First-principles data

compound, space group, method, remark, result
Dy₂O₂ICl, Cmcm, PBE, -, cell volume per atom 25.9 Å3/atom
CuGaO2, Pna21, "r2SCAN, averaged at 300 K", -, ⟨mh*⟩ 15.23 m_e
Fe₂Mn₃O₆, C2/m, r2SCAN+U+rVV10, -, mass density 5.17 g cm⁻³; energy above the convex hull of competing phases 82 meV atom⁻¹
ReNaO₂F₄, P4̄2₁m, r2SCAN+rVV10, -, enthalpy of formation -2.43 eV per atom
Nowotny–Juza lithium zinc arsenide, -, PBE, -, cell volume per atom 17.7 Å3/atom
Ba(BrO₃)₂ (barium bromate), C2/c, r2SCAN, -, mass density 3.99 g cm⁻³; energy above the convex hull of competing phases 119 meV atom⁻¹; atomisation energy per atom 3.16 eV per atom
tetragonal YOCl, P4/nmm, HSE06, without LO-TO splitting, maximum zone-center phonon frequency (no LO-TO splitting) 525 cm^-1
SnTlNi₃S₂, R3̄m, r2SCAN, the magnetic order is undecided, magnetic moment 0.13 Bohr magnetons per atom